Calculated properties

Crystal & Symmetry & System & Method & Remark & Result \\
\hline
cubic spinel Ge$_3$N$_4$ & - & interstitial N (N$_{i}$) & r²SCAN with HSE06 band edges & further charges may be stable & unpaired electrons (charge +3) 0.00; unpaired electrons (charge +2) 1; unpaired electrons (charge +1) 0.00; unpaired electrons (charge 0) 1; unpaired electrons (charge -1) 0.00 \\
Mg$_3$MoN$_4$ & Pmn2$_1$, #31 & O substitutional on N (O$_{N}$), 4b position, fractional coordinates 0.23, 0.68, 0.6 & r²SCAN with HSE06 band edges & further charges may be stable & unpaired electrons (charge +1) 0.00; unpaired electrons (charge 0) 1 \\
SrSbS$_2$F & P-1, #2 & Sb on the Sr site (Sb$_{Sr}$), Wyck. 2i, x/a = 0.23, y/b = 0.48, z/c = 0.11 & r²SCAN+rVV10 with HSE06 band edges & - & unpaired electrons (charge +1) 0.00; unpaired electrons (charge 0) 1; unpaired electrons (charge -1) 0.00 \\
K2NiF4-type Ca$_2$GeO$_4$ & - & interstitial O (O$_{i}$) & r²SCAN with HSE06 band edges & further charges may be stable & unpaired electrons (charge +1) 1; unpaired electrons (charge 0) 0.00; unpaired electrons (charge -2) 0.00 \\
Ca$_2$(Se$_2$O$_5$)(SeO$_3$) & P-1, #2 & N substitutional on O (N$_{O}$), Wyck. 2i, x/a = 0.25, y/b = 0.07, z/c = 0.96 & r²SCAN with HSE06 band edges & - & unpaired electrons (charge +3) 0.00; unpaired electrons (charge +2) 1; unpaired electrons (charge +1) 0.00; unpaired electrons (charge 0) 1; unpaired electrons (charge -1) 0.00 \\
BaAgScSe$_3$ & P2$_1$/m, #11 & Mn substitutional on Sc (Mn$_{Sc}$) & r²SCAN+rVV10 with HSE06 band edges & - & unpaired electrons (charge 0) 4; unpaired electrons (charge -1) 5 \\
Ba2LaBiO6 & C2/m & Mg on La's site & r²SCAN with HSE06 band edges & - & unpaired electrons (charge +2) 1; unpaired electrons (charge +1) 0.00; unpaired electrons (charge -1) 0.00 \\
rutile HfO$_2$ & - & C substitutional on O (C$_{O}$) & r²SCAN with HSE06 band edges & further charges may be stable & unpaired electrons (charge +4) 0.00; unpaired electrons (charge 0) 2; unpaired electrons (charge -1) 1; unpaired electrons (charge -2) 0.00 \\
Ba$_3$W$_2$O$_9$ & R-3c, #167 & K substitutional on Ba (K$_{Ba}$) & r²SCAN with HSE06 band edges & - & unpaired electrons (charge +1) 0.00; unpaired electrons (charge 0) 1; unpaired electrons (charge -1) 0.00 \\
Cu2ZnGeSe2S2 & Pmn21 & Ge vacancy & r²SCAN with HSE06 band edges & - & unpaired electrons (charge -1) 3; unpaired electrons (charge -2) 0.00; unpaired electrons (charge -3) 1 \\
chernovite-(Y) (YAsO$_4$) & - & Mg substitutional on Y (Mg$_{Y}$) & r²SCAN with HSE06 band edges & further charges may be stable & unpaired electrons (charge 0) 1; unpaired electrons (charge -1) 0.00 \\
CsCuS$_4$ & P2$_1$2$_1$2$_1$, #19 & Cl substitutional on S (Cl$_{S}$), 4a site at (0.18, 0.9, 0.1) & r²SCAN+rVV10 with HSE06 band edges & - & unpaired electrons (charge +1) 0.00; unpaired electrons (charge 0) 1; unpaired electrons (charge -1) 0.00 \\
Sr$_6$TiO$_8$ & Fm-3m, #225 & Sr vacancy (V$_{Sr}$) & r²SCAN with HSE06 band edges & - & unpaired electrons (charge +1) 1; unpaired electrons (charge 0) 0.00; unpaired electrons (charge -1) 1; unpaired electrons (charge -2) 0.00 \\
BaTi$_2$F$_{10}$ & C2/c, #15 & Y substitutional on Ba (Y$_{Ba}$) & r²SCAN with HSE06 band edges & further charges may be stable & unpaired electrons (charge +1) 0.00; unpaired electrons (charge 0) 1 \\
orthorhombic Ca2Si & Pnma & Si vacancy & r²SCAN with HSE06 band edges & further charges may be stable & unpaired electrons (charge +2) 0.00; unpaired electrons (charge +1) 1; unpaired electrons (charge 0) 2 \\
CuMg2AlSe4 & I-42m & Cu on Mg's site & r²SCAN with HSE06 band edges & further charges may be stable & unpaired electrons (charge 0) 1; unpaired electrons (charge -1) 0.00 \\